* Al$_{9}$MnMg (#194): r²SCAN quadrupole coupling size (Mn) 22.6 MHz, highest NQR line (Mn) 6.77 MHz
* BiRbSiTe$_{4}$ (#11): r²SCAN+rVV10 quadrupole coupling size (Bi) 151 MHz, highest NQR line (Bi) 24.4 MHz, field gradient Vzz (Si) 0.48 ×10²¹ V/m², field gradient's asymmetry (Si) 0.92
* RhNiLaSbAs (#129): r²SCAN quadrupole coupling size (Ni) 0.802 MHz, highest NQR line (Ni) 0.401 MHz, field gradient Vzz (Rh) -4.24 ×10²¹ V/m², field gradient's asymmetry (Rh) 0.00, field gradient Vzz (Sb) -0.38 ×10²¹ V/m², field gradient's asymmetry (Sb) 0.00
* Pt$_{6}$Ba$_{2}$BP (#166): r²SCAN quadrupole coupling size (B) 0.700 MHz, highest NQR line (B) 0.350 MHz, field gradient Vzz (P) -1.70 ×10²¹ V/m², field gradient's asymmetry (P) 0.00